DFT results

Task: estimate the r2SCAN+rVV10 result for barium manganese sulfide (Ba2MnS4) (I4/mmm).
Answer: d_NN(Mn–S) 2.36 Å and d_NN(Ba–S) 3.12 Å

Q: What does DFT (r2SCAN) give for the Y-Fe-Ga compound YFe3Ga2 (P6/mmm)?
A: The d_NN(Fe–Ga) is 2.51 Å and the d_NN(Y–Ga) is 2.98 Å.

Task: estimate the DFT (r2SCAN) result for the Y-Ru-Pt compound Y4Ru3Pt (P4/mmm).
Answer: d_NN(Y–Ru) 2.94 Å and d_NN(Y–Pt) 2.97 Å

Task: estimate the DFT (r2SCAN) result for EuAsO2Cl (P2_1/m).
Answer: d_NN(As–O) 1.75 Å, d_NN(Eu–O) 2.47 Å and d_NN(Eu–Cl) 2.88 Å

Task: estimate the r2SCAN+rVV10 result for rubidium yttrium plutonium sulfide (Rb2Y2PuS6) (C2/m).
Answer: d_NN(Pu–S) 2.69 Å, d_NN(Y–S) 2.74 Å and d_NN(Rb–S) 3.33 Å

Task: estimate the r2SCAN+rVV10 result for Ca5In2Bi6 (Pbam).
Answer: d_NN(In–Bi) 2.92 Å and d_NN(Ca–Bi) 3.23 Å

Q: What does r2SCAN+rVV10 give for sodium silver tin chloride (NaAgSnCl4) (Imma)?
A: The d_NN(Ag–Cl) is 2.53 Å, the d_NN(Na–Cl) is 2.75 Å and the d_NN(Sn–Cl) is 2.81 Å.

Q: What does r2SCAN+rVV10 give for francium platinum nitride (Fr5Pt3N3) (P-62m)?
A: The d_NN(Pt–N) is 1.88 Å and the d_NN(Fr–N) is 3.23 Å.

Q: What does DFT (r2SCAN) give for the La-Mg-Ag compound LaMg9Ag3 (C2/m)?
A: The nearest-neighbour spacing d(Ag–Ag) is 2.80 Å, the d_NN(Mg–Ag) is 2.80 Å and the d_NN(La–Mg) is 3.51 Å.

Task: estimate the DFT (r2SCAN) result for the Ba-Ag-In-Sn compound BaAg2InSn (Imm2).
Answer: d_NN(Ag–In) 2.79 Å, d_NN(Ag–Sn) 2.79 Å and d_NN(Ba–Sn) 3.65 Å

Task: estimate the DFT (r2SCAN) result for NH4LuP2O7 (P21/c).
Answer: d_NN(N–H) 1.02 Å, d_NN(P–O) 1.50 Å and d_NN(Lu–O) 2.15 Å

Task: estimate the r2SCAN+rVV10 result for potassium silver magnesium sulfide (KAgMgS2) (P2/c).
Answer: d_NN(Ag–S) 2.35 Å, d_NN(Mg–S) 2.46 Å and d_NN(K–S) 3.31 Å